DFT results

| compound | symmetry | case | method | remark | result |
|---|---|---|---|---|---|
| Ga1 N4 Ta1 Zn2 | Pmn21 | - | DFT-r2SCAN | - | na 2.435; refractive index for light polarized along the b axis 2.408; refractive index for polarisation parallel to the c-axis 2.499 |
| Ba3 Cu2 O6 Sr1 | C2 | - | DFT-PBEsol | - | E_f -2.10 eV per atom |
| Ga2 Mg1 S2 Se2 | R-3m | S-site vacancy (VS) | r2SCAN+rVV10 with HSE06 band edges | further charges may be stable | FWHM at room temperature of the luminescence from electron capture by a centre of charge +1 0.53 eV |
| MgAl2Se4 | R-3m | interstitial Al | r2SCAN+rVV10 with HSE06 band edges | further charges may be stable | (3+/2+) charge transition level above the VBM 0.53 eV; (3+/2+) charge transition level below the CBM 1.55 eV; (2+/+) charge transition level above the VBM 0.68 eV; (2+/+) charge transition level below the CBM 1.41 eV; (+/0) charge transition level above the VBM 2.04 eV; (+/0) charge transition level below the CBM 0.04 eV |
| Ca1 Ga1 Pd1 Sr1 | Amm2 | - | DFT-r2SCAN | - | resistivity × MFP, worst axis 43.1 ×10⁻¹⁶ Ω m² |
| LaSbS2Br2 | P21/c | Zr on La's site, site 4e at 0.38 0.62 0.26 | r2SCAN+rVV10 with HSE06 band edges | - | 0–0 transition energy for hole capture starting from charge state 0 2.13 eV; reorganisation energy λ for hole capture by a centre of charge 0 0.40 eV; average phonon energy for hole capture in charge state 0 25 meV; lower limit on the Huang–Rhys factor for hole capture by a center of charge 0 15.8; ΔEb (classical, nonradiative hole capture, q = 0) 1.89 eV; emission maximum assuming radiative hole capture by a center of charge 0 1.73 eV |
| Al2 Ba1 O9 Sr2 Zr1 | P-3m1 | - | DFT-r2SCAN | without LO-TO splitting | highest Γ-point phonon frequency 775 cm⁻¹ |
| N12 P6 S1 Zn4 | I-43m | native S interstitial (S_{i}) | DFT-HSE06 | - | (2+/+) charge transition level above the VBM 0.09 eV; (2+/+) charge transition level below the CBM 5.73 eV; (+/0) charge transition level above the VBM 1.31 eV; (+/0) charge transition level below the CBM 4.51 eV; (0/-) charge transition level above the VBM 4.20 eV; (0/-) charge transition level below the CBM 1.62 eV |
| Bi1 Ca1 Co1 O5 | P21/c | - | r2SCAN+U | - | occupation n_6s per Bi atom 1.0; centre of gravity of the occupied Bi 6s states with respect to the top of the valence band -8.96 eV; occupation n_6p per Bi atom 1.1; centre of gravity of the occupied Bi 6p states with respect to the top of the valence band -4.04 eV; occupation n_3d per Co atom 6.8; centre of gravity of the occupied Co 3d states with respect to the top of the valence band -4.33 eV |
| Co1 Zn1 | P21/m | double counting: fixed, bands: r2scan, kelvin: 600 | r2SCAN+DMFT at 600 K with a fixed double counting, paramagnetic | - | DMFT bandgap Eg in the PM phase 0.0 eV; maximum single-axis long-lived local moment of the paramagnetic phase from DMFT 0.70 μ_B; maximum DMFT instantaneous local moment √⟨m_z²⟩ 1.46 μ_B |
| N4 Sr3 W1 | Pmn21 | interstitial H (H_{i}) | DFT-HSE06 | - | (+/-) charge transition level above the VBM 1.76 eV; (+/-) charge transition level below the CBM 1.37 eV |
| N3 Sc1 W1 | P21/m | - | DFT-r2SCAN | - | optical dielectric constant 7.75; ionic dielectric constant 14.4; refractive index 2.78; refractive index anisotropy (Δn) 0.418; normal-incidence reflectance below the band gap 0.222; electronic polarizability volume 11.2 Å³ per formula unit |
| Ag1 Au4 Pt1 | Cmc21 | neutral Ag-on-Pt antisite (AgPt), 36-atom simulation cell | DFT-PBEsol | - | DOS near EF (about ±0.4 eV) 0.338 states/eV per atom |
| C6H8N2NiO4S | Cmcm | - | r2SCAN+rVV10 and HSE06 | - | optical dielectric constant 3.12; ionic dielectric constant 1.80; refractive index 1.77; refractive index anisotropy (Δn) 0.201; normal-incidence reflectance below the band gap 0.077; electronic polarizability volume 18.4 Å³ per formula unit |
| Ge1 Ru1 S1 | Pmn21 | - | DFT-r2SCAN | - | shear modulus 107 GPa; Young's modulus E 259 GPa; Poisson's coefficient ν 0.22; ρ 7.16 g/cm^3; incompressibility K 151 GPa; universal anisotropic index 0.37 |
| Nb5Si3–In2AsP(001) interface | - | - | DFT-r2SCAN | - | interfacial energy per unit area (γ_int) 0.58 J m⁻² |
| Ir3 Mg1 | Imm2 | (001) biaxial strain, ε = -2.25% | DFT-r2SCAN | - | a 2.687 Å; b-axis length 8.604 Å; unit cell dimension c 4.843 Å; ρ 17.83 g/cm^3; average nearest-neighbor distance 2.633 Å; shortest center-to-vertex distance in the Mg coordination polyhedron 2.627 Å |
| B1 Ga7 N8 | Cm | p-type conduction | HSE06+SOC | - | S (600 K, doping 1e+18 cm⁻³) 715 μV/K; S (600 K, doping 1e+19 cm⁻³) 517 μV/K; S (600 K, doping 1e+20 cm⁻³) 321 μV/K; S (600 K, doping 1e+21 cm⁻³) 146 μV/K |
| Ca1 Mn1 O8 Se2 | I-4m2 | - | r2SCAN+U | - | electric field gradient Vzz at Ca -0.33 ×10²¹ V/m²; EFG asymmetry (Ca) 0.00; magnitude of the Ca quadrupole coupling constant 0.323 MHz; position of the highest-frequency peak in the calcium NQR spectrum 0.069 MHz; electric field gradient Vzz at Mn -1.47 ×10²¹ V/m²; EFG asymmetry (Mn) 0.00 |
| Lu6 O12 W1 | R-3 | - | DFT-HSE06 | - | theoretical band gap 4.34 eV |
| Hf3NbAl2C2 | P3m1 | - | DFT-PBEsol | - | incompressibility 154 GPa |
| Ca1 Co1 F6 Na1 | P321 | - | r2SCAN+U | - | ρ 3.21 g/cm^3 |
| Mn1 O8 Re2 | C2/m | - | r2SCAN+U+rVV10 | - | monolayer electron affinity χ 4.68 eV; single-layer thickness (outermost atoms, center to center) 6.72 Å; basal spacing of the crystal 5.39 Å; minimum interlayer atom–atom distance 2.86 Å |
| Ba1 O8 P2 Zn2 | R-3 | - | DFT-r2SCAN | - | non-SOC r2SCAN band gap 4.87 eV |
| amorphous Al68Hf27La5 oxide | - | - | r2SCAN+rVV10 | a learned potential made the glass; this method failed its lab check; its conductivities tend to be low | Allen–Feldman (AF) thermal conductivity at room temperature 1.01 W/(m K); thermal diffusivity α at room temperature 0.407 mm²/s |
| Ni2HfGe | Cmcm | - | DFT-r2SCAN | - | plasma frequency ωp 3.99 eV; rms band velocity at the Fermi level 3.79 ×10⁵ m/s; interconnect figure of merit ρλ 12.4 ×10⁻¹⁶ Ω m²; minimum plasma frequency 2.64 eV; maximum Drude plasma frequency 5.20 eV; ρλ product along the best axis 8.16 ×10⁻¹⁶ Ω m² |
| Bi1 Ni1 O3 | R3 | temp. 600 K | r2SCAN+U | - | 3rd-order/2nd-order force ratio in percent for thermal displacements with classical statistics 24; percent 4-phonon contribution to τ⁻¹ of heat-carrying phonons 9; tunnelling contribution as a percentage of thermal conductivity 18 |
| B1 O8 P2 Rb1 Zn1 | P-1 | CB electrons | r2SCAN+SOC | - | S (300 K, doping 1e+18 cm⁻³) -419 μV/K; S (300 K, doping 1e+19 cm⁻³) -228 μV/K; S (300 K, doping 1e+20 cm⁻³) -77 μV/K |
| Ba4 Ge1 Pt3 | Pmm2 | - | DFT-r2SCAN | - | cell volume per atom 31.1 Å³/atom |
| P1 S3 Se1 | P21/c | - | r2SCAN+rVV10 | - | mean net atomic charge of P from Bader analysis 1.30 e; mean net atomic charge of Se from Bader analysis 0.33 e; mean net atomic charge of S from Bader analysis -0.54 e |
| MgY on SiGe(110) | - | - | r2SCAN with HSE06 band edges | this method failed its lab check | Schottky barrier height for electrons 0.57 eV; Schottky barrier height for holes 0.47 eV |
| Al3 Be2 Li3 S10 Zn2 | I-42d | - | DFT-r2SCAN | - | self-trapped hole (STH) level above Ev 0.94 eV; hole self-trapping energy 0.15 eV |